Calculated properties

r²SCAN gives tetragonal Ta₃Nb₄In (P4/mmm, tetragonal) an ε_2^inter(0.5 eV) of 89, an ε_2^inter(0.75 eV) of 49, an ε_2^inter(1 eV) of 51, an ε_2^inter(1.25 eV) of 42, an ε_2^inter(1.5 eV) of 31 and an ε_2^inter(2 eV) of 21. r²SCAN gives tetragonal SrPt₄Ga₂ (P4₂/mnm, tetragonal) an ε_2^inter(3 eV) of 14 and an ε_2^inter(5 eV) of 5.0. r²SCAN predicts that YCu11Al (C2/m) has an ε_2^inter(0.5 eV) of 131, an ε_2^inter(0.75 eV) of 78, an ε_2^inter(1 eV) of 47, an ε_2^inter(1.25 eV) of 33, an ε_2^inter(1.5 eV) of 21 and an ε_2^inter(2 eV) of 12. r²SCAN gives tetragonal MgPt₇Si₂ (I4/mmm, tetragonal) an ε_2^inter(0.5 eV) of 89, an ε_2^inter(0.75 eV) of 44, an ε_2^inter(1 eV) of 42, an ε_2^inter(1.25 eV) of 46, an ε_2^inter(1.5 eV) of 34 and an ε_2^inter(2 eV) of 24. r²SCAN predicts that tetragonal Hf₂CoIr (P4/mmm, tetragonal) has an ε_2^inter(3 eV) of 16 and an ε_2^inter(5 eV) of 14. r²SCAN gives tetragonal YPd₇Ga₂ (I4/mmm, tetragonal) an ε_2^inter(3 eV) of 12 and an ε_2^inter(5 eV) of 8.0. r²SCAN predicts that Sc6In2BO (Fm-3m) has an ε_2^inter(3 eV) of 8.9 and an ε_2^inter(5 eV) of 9.2. r²SCAN gives YMoC2 (Pnma) an ε_2^inter(0.5 eV) of 54, an ε_2^inter(0.75 eV) of 33, an ε_2^inter(1 eV) of 18, an ε_2^inter(1.25 eV) of 15, an ε_2^inter(1.5 eV) of 21 and an ε_2^inter(2 eV) of 18. r²SCAN predicts that LaNiRhGa2 (P4/nmm) has an ε_2^inter(0.5 eV) of 70, an ε_2^inter(0.75 eV) of 51, an ε_2^inter(1 eV) of 31, an ε_2^inter(1.25 eV) of 23, an ε_2^inter(1.5 eV) of 21 and an ε_2^inter(2 eV) of 19. r²SCAN gives tetragonal CrCuAu₆ (P4/mmm, tetragonal) an ε_2^inter(0.5 eV) of 155, an ε_2^inter(0.75 eV) of 68, an ε_2^inter(1 eV) of 38, an ε_2^inter(1.25 eV) of 24, an ε_2^inter(1.5 eV) of 17 and an ε_2^inter(2 eV) of 9.6. r²SCAN gives tetragonal CaCo₄Ge₆ (I4̄2m, tetragonal) an ε_2^inter(0.5 eV) of 25, an ε_2^inter(0.75 eV) of 13, an ε_2^inter(1 eV) of 7.6, an ε_2^inter(1.25 eV) of 9.3, an ε_2^inter(1.5 eV) of 14 and an ε_2^inter(2 eV) of 23. r²SCAN predicts that ZrAgGaAl (Pmmm) has an ε_2^inter(0.5 eV) of 25, an ε_2^inter(0.75 eV) of 22, an ε_2^inter(1 eV) of 21, an ε_2^inter(1.25 eV) of 19, an ε_2^inter(1.5 eV) of 17 and an ε_2^inter(2 eV) of 16. r²SCAN predicts that AlTiN2 (P4/mmm) has an ε_2^inter(0.5 eV) of 4.3, an ε_2^inter(0.75 eV) of 2.5, an ε_2^inter(1 eV) of 0.89, an ε_2^inter(1.25 eV) of 0.52, an ε_2^inter(1.5 eV) of 0.41 and an ε_2^inter(2 eV) of 0.24. r²SCAN+rVV10 predicts that BaSrPt (P3m1) has an ε_2^inter(3 eV) of 5.3 and an ε_2^inter(5 eV) of 5.4. r²SCAN gives orthorhombic TaGa (Cmcm, orthorhombic) an ε_2^inter(0.5 eV) of 54, an ε_2^inter(0.75 eV) of 44, an ε_2^inter(1 eV) of 35, an ε_2^inter(1.25 eV) of 30, an ε_2^inter(1.5 eV) of 25 and an ε_2^inter(2 eV) of 20. r²SCAN predicts that hexagonal ScRh₆Sn₄ (P6̄m2, hexagonal) has an ε_2^inter(3 eV) of 12 and an ε_2^inter(5 eV) of 8.1. r²SCAN predicts that tetragonal Ca₂Ni₆P₅ (I4/mmm, tetragonal) has an ε_2^inter(0.5 eV) of 62, an ε_2^inter(0.75 eV) of 35, an ε_2^inter(1 eV) of 23, an ε_2^inter(1.25 eV) of 15, an ε_2^inter(1.5 eV) of 12 and an ε_2^inter(2 eV) of 11. r²SCAN gives hexagonal Hf₆WBi₂ (P6̄2m, hexagonal) an ε_2^inter(0.5 eV) of 59, an ε_2^inter(0.75 eV) of 40, an ε_2^inter(1 eV) of 44, an ε_2^inter(1.25 eV) of 31, an ε_2^inter(1.5 eV) of 23 and an ε_2^inter(2 eV) of 20. r²SCAN predicts that La2MgGa4Al3 (P-4m2) has an ε_2^inter(0.5 eV) of 64, an ε_2^inter(0.75 eV) of 53, an ε_2^inter(1 eV) of 38, an ε_2^inter(1.25 eV) of 30, an ε_2^inter(1.5 eV) of 30 and an ε_2^inter(2 eV) of 30. r²SCAN predicts that tetragonal HfTiNbAu (P4mm, tetragonal) has an ε_2^inter(3 eV) of 14 and an ε_2^inter(5 eV) of 8.4. r²SCAN predicts that monoclinic Hf₃Zr₂Bi₂ (C2/m, monoclinic) has an ε_2^inter(3 eV) of 16 and an ε_2^inter(5 eV) of 11. r²SCAN gives tetragonal BaInGa (P4/nmm, tetragonal) an ε_2^inter(0.5 eV) of 13, an ε_2^inter(0.75 eV) of 18, an ε_2^inter(1 eV) of 14, an ε_2^inter(1.25 eV) of 15, an ε_2^inter(1.5 eV) of 32 and an ε_2^inter(2 eV) of 32. r²SCAN gives orthorhombic Hf₂IrPd (Cmcm, orthorhombic) an ε_2^inter(0.5 eV) of 50, an ε_2^inter(0.75 eV) of 39, an ε_2^inter(1 eV) of 34, an ε_2^inter(1.25 eV) of 32, an ε_2^inter(1.5 eV) of 23 and an ε_2^inter(2 eV) of 18. r²SCAN gives rhombohedral BaPdCu₂Ga₄ (R3̄m, rhombohedral) an ε_2^inter(0.5 eV) of 49, an ε_2^inter(0.75 eV) of 38, an ε_2^inter(1 eV) of 31, an ε_2^inter(1.25 eV) of 17, an ε_2^inter(1.5 eV) of 12 and an ε_2^inter(2 eV) of 15. r²SCAN gives rhombohedral Sr₂Pd₆BAs (R3̄m, rhombohedral) an ε_2^inter(3 eV) of 8.9 and an ε_2^inter(5 eV) of 4.8. r²SCAN predicts that NiGeTe (P21/c) has an ε_2^inter(3 eV) of 21 and an ε_2^inter(5 eV) of 7.8. r²SCAN predicts that RuCu5Zn6 (Immm) has an ε_2^inter(3 eV) of 7.7 and an ε_2^inter(5 eV) of 8.9. r²SCAN predicts that tetragonal HfRhIrSn (I4̄m2, tetragonal) has an ε_2^inter(0.5 eV) of 47, an ε_2^inter(0.75 eV) of 24, an ε_2^inter(1 eV) of 21, an ε_2^inter(1.25 eV) of 27, an ε_2^inter(1.5 eV) of 27 and an ε_2^inter(2 eV) of 19. r²SCAN+rVV10 gives monoclinic MnH₂Se₂ (C2/m, monoclinic) an ε_2^inter(3 eV) of 6.4 and an ε_2^inter(5 eV) of 3.8. r²SCAN predicts that ThAu (Cmcm) has an ε_2^inter(3 eV) of 7.3 and an ε_2^inter(5 eV) of 7.2. r²SCAN predicts that cubic Sc₂AgAl (Fm3̄m, cubic) has an ε_2^inter(0.5 eV) of 56, an ε_2^inter(0.75 eV) of 15, an ε_2^inter(1 eV) of 16, an ε_2^inter(1.25 eV) of 18, an ε_2^inter(1.5 eV) of 19 and an ε_2^inter(2 eV) of 15. r²SCAN predicts that orthorhombic Ti₂Pd₂Pt (Cmcm, orthorhombic) has an ε_2^inter(0.5 eV) of 73, an ε_2^inter(0.75 eV) of 36, an ε_2^inter(1 eV) of 26, an ε_2^inter(1.25 eV) of 20, an ε_2^inter(1.5 eV) of 17 and an ε_2^inter(2 eV) of 20.